compound; symmetry; functional; remark; formation energy [eV per atom]
C7Hf2N14Sr3; C2221; r²SCAN; -; -0.80
HfF2; I4/mmm; r²SCAN; -; -2.43
CNb2Si2Th; P4/mmm; r²SCAN+rVV10; -; -0.69
N4Ta3V; P-6m2; WC; doubtful: it includes the strain energy of another functional's geometry; -1.56